crystal; space group; system; functional; remark; result; measured
Al3PN2; No. 36; -; PBEsol; -; "mean electronic relative permittivity 6.873; mean lattice thermal conductivity at 300 K 55.30 W/(m K); mean lattice thermal conductivity at 300 K with a single isotope of each element 55.32 W/(m K); long-wavelength refractive index (mean over directions) 2.622"; -
rutile (TiO2); -; -; PBEsol; -; "mean electronic relative permittivity 7.957; long-wavelength refractive index (mean over directions) 2.821"; electronic permittivity 7 (rutile, single crystal, direction not clearly stated), refractive index 2.75 (rutile, at 589 nm)
A-type Y2O3; No. 164; -; PBE; -; mean electronic relative permittivity 4.426; Y2O3 (Ia-3): electronic permittivity 3.64
2H-CuInO2; P63/mmc; -; PBEsol; doubtful; "mean electronic relative permittivity 5.512; long-wavelength refractive index (mean over directions) 2.348"; -
Sr2ZnP2; I4/mmm; -; PBEsol; doubtful; "mean electronic relative permittivity 7.664; long-wavelength refractive index (mean over directions) 2.768"; -
GaAl2As2Sb; No. 119; -; PBEsol; doubtful; "mean electronic relative permittivity 12.48; mean lattice thermal conductivity at 300 K 26.82 W/(m K); lattice thermal conductivity across the c axis at 300 K 30.24 W/(m K); lattice thermal conductivity along the c axis at 300 K 19.98 W/(m K); mean lattice thermal conductivity at 300 K with a single isotope of each element 27.20 W/(m K); long-wavelength refractive index (mean over directions) 3.533"; -
HfSiC2; No. 160; -; PBEsol; doubtful; "mean electronic relative permittivity 12.29; long-wavelength refractive index (mean over directions) 3.506"; -
cubic SrTiO3; Pm-3m; -; PBEsol; -; "mean electronic relative permittivity 6.357; long-wavelength refractive index (mean over directions) 2.521; birefringence (extraordinary less ordinary index) 0.000"; "electronic permittivity 6.1 (from refractive index squared), refractive index 2.2907 (at 1400 nm); SrTiO3 (phase not stated): size of the birefringence 0.0024 (single crystal, fully 18O-substituted, approximate low-temperature maximum, under 1.40 kV/cm along [110], rotating analyzer)"
Ba3ZrTi2O9 (barium zirconium titanium oxide); No. 164; -; PBEsol; -; "mean electronic relative permittivity 6.007; long-wavelength refractive index (mean over directions) 2.451; birefringence (extraordinary less ordinary index) -0.004"; -
KLi3I4; Pm-3m; -; PBEsol; -; "mean electronic relative permittivity 3.777; long-wavelength refractive index (mean over directions) 1.944; birefringence (extraordinary less ordinary index) 0.000"; -
YGaN2 (yttrium gallium nitride); No. 156; -; PBEsol; doubtful; "mean electronic relative permittivity 7.385; long-wavelength refractive index (mean over directions) 2.717"; -
CdTe (cadmium telluride); -; under an applied pressure of 6 GPa; PBEsol; doubtful; "mean electronic relative permittivity 8.776; long-wavelength refractive index (mean over directions) 2.962"; "CdTe (F-43m) at ambient pressure: refractive index 2.6 (approximate); CdTe (sphalerite, F-43m) at ambient pressure: electronic permittivity 7.21"